Computed values

HSE06 run on InS (No. 58) finished: volume of the conventional unit cell (Z = 4) = 204.3 Å³, volume per atom = 25.54 Å³
r2SCAN run on Ba3Ge2Si2Se (I4cm) finished: unit cell volume = 994.9 Å³, number of atoms in the cell = 32, volume per atom = 31.09 Å³
TM run on TiAuIn (No. 194) finished: conventional cell volume = 109.0 Å³, number of formula units Z = 2
HSE06 run on NaLiCrO₄ (No. 82) finished: cell volume V = 210.5 Å³, number of atoms in the cell = 14
r2SCAN run on K₂Al₂Se₃Te (No. 5) finished: unit cell volume = 491.2 Å³, number of formula units Z = 2
r2SCAN run on MoRu₆Al₅ (No. 71) finished: volume of the unit cell = 324.2 Å³, number of atoms in the cell = 24
PET-OMat-S (machine-learned potential) run on KCuC₂ (No. 131) finished: unit cell volume (8 atoms) = 187.2 Å³, volume per atom = 23.40 Å³
r2SCAN+rVV10 run on Cs₂AgInAt₆ (No. 225) finished: volume of the conventional unit cell (Z = 4) = 1774 Å³
r2SCAN run on PtSn3O8 (P2/m) finished: unit cell volume (12 atoms) = 141.5 Å³
PBEsol run on In₃PSb₂ (No. 164) finished: unit cell volume = 150.1 Å³, number of formula units Z = 1, volume per atom = 25.02 Å³
GFN1-xTB (tight binding) run on In₅P₃As₂ (No. 44) finished: cell volume V (20 atoms) = 542.7 Å³
r2SCAN run on Mg₂CrGa₃ (No. 63) finished: unit cell volume (24 atoms) = 412.3 Å³
MACE-MPA-0 (machine-learned potential) run on Li₂Co₃VO₈ (No. 166) finished: unit-cell volume (hexagonal axes, Z = 3) = 407.2 Å³
r2SCAN run on In₆Al₃GaP₁₀ (No. 6) finished: cell volume = 469.7 Å³, number of formula units Z = 1
LDA run on Ag₂AuAl (No. 123) finished: unit cell volume = 62.98 Å³, number of atoms in the cell = 4
PBE+D3(BJ) run on NbSTe (P-3m1) finished: conventional cell volume (12 atoms) = 258.7 Å³
HSE06 run on CsRb₃C₄O₄ (No. 38) finished: unit-cell volume = 476.0 Å³, number of formula units Z = 2
PBEsol run on ZrTi3Pd12 (P-3m1) finished: unit cell volume (16 atoms) = 236.4 Å³
r2SCAN run on fergusonite LuNbO4 (C2/c) finished: volume of the unit cell (24 atoms) = 284.6 Å³
SevenNet-l3i5 (machine-learned potential) run on Pd3Al (Pm-3m) finished: cell volume V = 60.04 Å³, number of atoms in the cell = 4
r2SCAN+SOC run on Ag2CuNTe4 (I-4) finished: conventional cell volume (Z = 2) = 407.4 Å³, volume per atom = 25.46 Å³
r2SCAN run on Zn3In2O4 (R-3m) finished: volume of the conventional unit cell (hexagonal axes) = 771.7 Å³, number of formula units Z = 6
r2SCAN run on YHfCu (No. 63) finished: cell volume = 256.6 Å³, number of formula units Z = 4, volume per atom = 21.38 Å³
r2SCAN+rVV10 run on CrMnAsF (No. 166) finished: volume of the conventional unit cell (hexagonal axes, 24 atoms) = 374.9 Å³, volume per atom = 15.62 Å³